First-principles data

1. Cu4 Mg3 Zr1 [R-3m]: r2SCAN width of hyperbolic range 0.00 eV, mean interband ε2 from 800 to 2500 nm 47
2. Cl18 K2 Mn1 Nb6 [R-3]: r2SCAN+U hole mass (in the ab plane) 17 m_e, hole mass (along c) 4.9 m_e
3. Cs2 F6 Ni1 [Fm-3m]: r2SCAN+U electrons per atom (filled shells, Cs 5p) 6.0, band centre from the valence band top (filled shells, Cs 5p) -3.78 eV, electrons per atom (filled shells, Ni 3d) 7.7, band centre from the valence band top (filled shells, Ni 3d) -3.16 eV, electrons per atom (filled shells, F 2p) 5.6, band centre from the valence band top (filled shells, F 2p) -1.28 eV
4. Pd5Cu6Au [Immm]: r2SCAN plasma frequency 5.83 eV, rms Fermi velocity 8.86 ×10⁵ m/s, resistivity times mean free path 13.0 ×10⁻¹⁶ Ω m², lowest plasma frequency 5.74 eV, highest plasma frequency 5.89 eV, resistivity times mean free path along best axis 12.7 ×10⁻¹⁶ Ω m²
5. (310) Co8 Ga3 Mn4 Sc1 surface [Pm-3m]: r2SCAN surface energy 2.0 J/m2
6. Ag4 La5 Mg1 [P4/mmm]: r2SCAN elastic constant (C11) 65.5 GPa, elastic constant (C12) 44.1 GPa, elastic constant (C13) 42.3 GPa, elastic constant (C33) 55.0 GPa, elastic constant (C44) 23.6 GPa, elastic constant (C66) 26.3 GPa
7. Mn1 S6 Tl2 Zr2 [C2/m]: r2SCAN+rVV10 energy above hull 2 meV/atom, cohesive energy 4.84 eV/atom, density 5.19 g/cm³, formation energy with spin-orbit coupling -1.302 eV/atom
8. Cu1 In1 Si1 Te4 [I-4]: MACE-MPA-0 (machine-learned potential) lowest optical phonon at the zone centre (negative if imaginary) 52.05 cm⁻¹